Computed values

[DFT-r2SCAN] Nb3V2Mn7 (space group R3m, No. 160), (0001) surface plane: surface energy = 2.45 J/m²
[DFT-r2SCAN] La3Ni7Si4 (space group C2/m, No. 12): resistivity times mean free path along worst axis = 23.6 ×10⁻¹⁶ Ω m²
[DFT-r2SCAN] Ca2PdAl12 (space group P4/nbm, No. 125): mean interband ε2 from 800 to 2500 nm = 41
[AM05] TiRu2 (space group Fd-3m, No. 227): volume = 14.8 Å³ per atom
[r2SCAN+rVV10 with HSE06 band edges] P63/mmc Li3P(0001) on Pnma GeS(100): valence offset (film less substrate) = -0.154 eV, conduction offset (film less substrate) = -0.558 eV
[DFT (LDA)] Hf4PtAg (space group P4/mmm): energy of formation = -0.45 eV per atom
[r2SCAN+rVV10] CuCl5 (space group P2/m, No. 10): magnetisation = 0.073 T, spin polarisation at Fermi level = -9 %
[r2SCAN+rVV10] PaN(100) [Fm-3m] covered by NbP(001) [I41md]: shortest distance across = 2.23 Å